HfTiO4 (I-4m2) by DFT (r2SCAN) → mean net atomic charge of Hf from Bader analysis 2.73 e, mean net atomic charge of Ti from Bader analysis 2.38 e, mean net atomic charge of O from Bader analysis -1.28 e
Zr₄Cu₂O (Fd-3m) by DFT (r2SCAN) → density of states at the Fermi level 0.57 per eV per atom
Ti₆MnTe₂ (P-62m) by DFT (r2SCAN) → mean Mn spin moment together with the spin it induces in its surroundings 2.83 μB
La₂Pt₄InGe₃ (P-4m2) by DFT (r2SCAN) → lightness (L*) 74, a* coordinate in CIELAB color space -4, b* 6, C* (CIELAB color) 7
LiHoZrS₄ (Imma) by DFT (r2SCAN) → atomic volume 23.0 Å³/atom
YAu₂Ga₂ (P4/nmm) by DFT (r2SCAN) (remark: metallic, and in good metals electrons carry most of the heat) → B/G 4.00, longitudinal wave velocity 3.74 km/s, transverse speed of sound 1.62 km/s, Debye velocity 1.83 km/s, Debye temperature θD 202 K, amorphous limit of the lattice thermal conductivity 0.53 W m⁻¹ K⁻¹
NaUGeO₅ (C2/c) by hybrid DFT (HSE06) → maximum magnitude of the atomic-sphere moment μ(U) 0.88 μB
MgPd₈Pt₂ (C2/m) by DFT (r2SCAN) → site-resolved magnetic moment (Pt) 0.16 μB